compound, symmetry, functional, result
tetragonal SrGeO₄H₂, I-42d, r²SCAN, powder d 0.49 pm/V; largest d with pump and harmonic polarised alike 0.67 pm/V; Miller ratio 0.068 pm/V
trigonal BaB₁₂H₁₂, P31c, r²SCAN, powder d 2.28 pm/V; largest d with pump and harmonic polarised alike 4.21 pm/V; Miller ratio 0.378 pm/V
MgZnGeO4, P4122, r²SCAN, powder d 0.00 pm/V; largest d with pump and harmonic polarised alike 0.00 pm/V
orthorhombic Sr₂ZnSbAs, Cmc2₁, r²SCAN, powder d 17.1 pm/V; largest d with pump and harmonic polarised alike 30.4 pm/V; Miller ratio 0.032 pm/V
monoclinic SrS₃O₉, P2₁, r²SCAN, powder d 1.37 pm/V; largest d with pump and harmonic polarised alike 2.25 pm/V; Miller ratio 0.415 pm/V
orthorhombic RbPbPS₄, P2₁2₁2₁, r²SCAN, powder d 0.59 pm/V; largest d with pump and harmonic polarised alike 0.80 pm/V; Miller ratio 0.010 pm/V
orthorhombic Rb₆Si₁₀O₂₃, Amm2, r²SCAN, powder d 0.43 pm/V; largest d with pump and harmonic polarised alike 0.64 pm/V; Miller ratio 0.167 pm/V
ZnInF4, P1, r²SCAN, powder d 0.95 pm/V; largest d with pump and harmonic polarised alike 1.75 pm/V; Miller ratio 0.090 pm/V
monoclinic InB₅O₈(OH)₂, C2, r²SCAN, powder d 0.37 pm/V; largest d with pump and harmonic polarised alike 0.53 pm/V; Miller ratio 0.048 pm/V
cubic Na₁₀Be₄Si₄O₁₇, P-43m, r²SCAN, powder d 0.22 pm/V; largest d with pump and harmonic polarised alike 0.31 pm/V; refractive index 1.565; Miller ratio 0.074 pm/V
ZnInGaTeSe3, P1, r²SCAN, powder d 40.1 pm/V; largest d with pump and harmonic polarised alike 62.4 pm/V; Miller ratio 0.163 pm/V
monoclinic La₂Ti₂O₇, -, r²SCAN, powder d 5.56 pm/V; largest d with pump and harmonic polarised alike 10.0 pm/V; Miller ratio 0.077 pm/V
triclinic Ag₂CdZn₃Ga₂S₈, P1, r²SCAN, powder d 7.38 pm/V; largest d with pump and harmonic polarised alike 15.5 pm/V; Miller ratio 0.069 pm/V
rhombohedral CaGa₂As₂O₇, R32, r²SCAN, powder d 1.66 pm/V; largest d with pump and harmonic polarised alike 2.40 pm/V; Miller ratio 0.160 pm/V
hexagonal Mg₂Ti₃O₈, P6₃mc, r²SCAN, powder d 2.07 pm/V; largest d with pump and harmonic polarised alike 2.40 pm/V; Miller ratio 0.045 pm/V
rhombohedral Zn₃Al₂S₆, R3, r²SCAN, powder d 3.38 pm/V; largest d with pump and harmonic polarised alike 4.59 pm/V; Miller ratio 0.056 pm/V